* NaCuZrS3 [Cmcm]: r²SCAN + SOC (remark: The undoped crystal's own electrons and holes change the coefficient by 10 μV/K or more up to 10¹⁸ per cm³ at 600 K and up to 10¹⁹ at 900 K, and the second set's often at heavier doping and lower temperature too. Those values hang on the gap, and on giving electrons and holes the same relaxation time. r2SCAN usually makes a gap too narrow. HSE06 gives these bands a gap of 1.40 eV) Seebeck coefficient S of the undoped material at 600 K 30 μV/K
* NiW2B2 [Immm]: r²SCAN + SOC (remark: The undoped crystal's own electrons and holes change the coefficient by 10 μV/K or more up to 10²¹ per cm³ at 300 K, up to 10²¹ at 600 K and up to 10²¹ at 900 K, and the second set's often at heavier doping and lower temperature too. Those values hang on the overlap, and on giving electrons and holes the same relaxation time. r2SCAN can close a real gap. HSE06 gives these bands no gap) Seebeck coefficient Sc of the undoped material at 300 K -17 μV/K, Seebeck coefficient Sc of the undoped material at 600 K -19 μV/K, Seebeck coefficient Sc of the undoped material at 900 K -24 μV/K
* BiP5 [P21/m]: r²SCAN + SOC (remark: The undoped crystal's own electrons and holes change the coefficient by 10 μV/K or more up to 10²⁰ per cm³ at 300 K, up to 10²⁰ at 600 K and up to 10²⁰ at 900 K, and the second set's often at heavier doping and lower temperature too. Those values, of which some even have their sign reversed, hang on the overlap, and on giving electrons and holes the same relaxation time. r2SCAN can close a real gap. HSE06 gives these bands no gap) undoped Seebeck coefficient along the best-conducting direction at 300 K -28 μV/K, undoped Seebeck coefficient along the best-conducting direction at 600 K -30 μV/K, undoped Seebeck coefficient along the best-conducting direction at 900 K -27 μV/K, thermoelectric power of the undoped crystal along its second-best conducting axis at 300 K 19 μV/K, thermoelectric power of the undoped crystal along its second-best conducting axis at 600 K 37 μV/K, thermoelectric power of the undoped crystal along its second-best conducting axis at 900 K 51 μV/K
* GaInZn4O7 [P63/mmc]: r²SCAN + SOC intrinsic Seebeck coefficient along the a axis at 900 K -649 μV/K
* chalcopyrite ZnGeAs2 [I-42d]: HSE06 + SOC Seebeck coefficient S of the undoped material at 600 K -550 μV/K, Seebeck coefficient S of the undoped material at 900 K -349 μV/K
* SnCuAsS4 [Imma]: HSE06 + SOC intrinsic Seebeck coefficient along the a axis at 600 K -112 μV/K, intrinsic Seebeck coefficient along the a axis at 900 K -85 μV/K, b-axis Seebeck coefficient αb (undoped, T = 600 K) -102 μV/K, b-axis Seebeck coefficient αb (undoped, T = 900 K) -76 μV/K, Seebeck coefficient Sc of the undoped material at 600 K -518 μV/K, Seebeck coefficient Sc of the undoped material at 900 K -347 μV/K
* SnCuPr [P63/mmc]: HSE intrinsic Seebeck coefficient along the a axis at 300 K -9 μV/K, intrinsic Seebeck coefficient along the a axis at 600 K -19 μV/K, intrinsic Seebeck coefficient along the a axis at 900 K -25 μV/K, Seebeck coefficient Sc of the undoped material at 300 K 6 μV/K, Seebeck coefficient Sc of the undoped material at 600 K 6 μV/K, Seebeck coefficient Sc of the undoped material at 900 K -4 μV/K
* LiBeSb [P63mc]: r²SCAN + SOC (remark: The undoped crystal's own electrons and holes change the coefficient by 10 μV/K or more up to 10¹⁸ per cm³ at 900 K, and the second set's often at heavier doping and lower temperature too. Those values hang on the gap, and on giving electrons and holes the same relaxation time. r2SCAN usually makes a gap too narrow. HSE06 gives these bands a gap of 1.12 eV) intrinsic Seebeck coefficient along the a axis at 600 K -343 μV/K, intrinsic Seebeck coefficient along the a axis at 900 K -251 μV/K, Seebeck coefficient Sc of the undoped material at 600 K 662 μV/K, Seebeck coefficient Sc of the undoped material at 900 K 428 μV/K
* Ca3GaN3 [P63/m]: r²SCAN + SOC (remark: The undoped crystal's own electrons and holes change the coefficient by 10 μV/K or more up to 10¹⁸ per cm³ at 900 K, and the second set's often at heavier doping and lower temperature too. Those values hang on the gap, and on giving electrons and holes the same relaxation time. r2SCAN usually makes a gap too narrow. HSE06 gives these bands a gap of 1.86 eV) Seebeck coefficient S of the undoped material at 900 K -554 μV/K
* AgRhS2O8 [C2/m]: r²SCAN + SOC undoped Seebeck coefficient along the best-conducting direction at 900 K -366 μV/K, thermoelectric power of the undoped crystal along its second-best conducting axis at 900 K 859 μV/K, intrinsic Seebeck coefficient along the least conductive principal axis at 900 K -623 μV/K